Simulation summary

crystal	space group	method	result
KCuPaS4	P21/m	r2SCAN	protactinium 5f band centre (filled states only, Fermi level at zero) -1.96 eV; per-atom electron population of the occupied S(3p) states 4.5; sulfur 3p band centre (filled states only, Fermi level at zero) -3.15 eV
Y6SnAs2S3	C2/m	r2SCAN	arsenic 4s band centre (filled states only, Fermi level at zero) -11.33 eV; per-atom electron population of the occupied As(4p) states 4.0; arsenic 4p band centre (filled states only, Fermi level at zero) -3.21 eV; per-atom electron population of the occupied S(3p) states 4.7; sulfur 3p band centre (filled states only, Fermi level at zero) -5.15 eV
Ag4GeSb3Te8	R-3m	r2SCAN+rVV10	antimony 5s band centre (filled states only, Fermi level at zero) -9.16 eV; per-atom electron population of the occupied Sb(5p) states 2.8; per-atom electron population of the occupied Te(5s) states 1.9; tellurium 5s band centre (filled states only, Fermi level at zero) -11.47 eV; per-atom electron population of the occupied Te(5p) states 4.4; tellurium 5p band centre (filled states only, Fermi level at zero) -3.07 eV
CuAm3GeS7	P63	r2SCAN	germanium 4s band centre (filled states only, Fermi level at zero) -10.30 eV; per-atom electron population of the occupied Ge(4p) states 2.1; per-atom electron population of the occupied S(3p) states 4.5; sulfur 3p band centre (filled states only, Fermi level at zero) -2.87 eV
GaS5Y5	C2/m	r2SCAN	sulfur 3p band centre (filled states only, Fermi level at zero) -3.88 eV
As3La6S2Te	C2/m	r2SCAN+rVV10	sulfur 3p band centre (filled states only, Fermi level at zero) -4.40 eV